Simulation summary

With Boltzmann equation in the hybrid HSE06, we obtain for silicon(IV) selenide (I-42d, tetragonal) (temperature: 300) a HSE06 lattice thermal conductivity κ_lat at 300 K, averaged over x, y and z of 6.8 W/m-K, a κL along the lowest-κ direction at 300 K (HSE06, BTE) of 6.47 W/m-K, a ratio of κL along the most conductive direction to that along the least conductive at 300 K (Boltzmann transport, HSE06) of 1.14, an average fractional linewidth Γ/ω at T = 300 K from the HSE06 phonon BTE of 0.67 % and a coherence fraction κC/κL at 300 K (HSE06, BTE) of 1.35 %.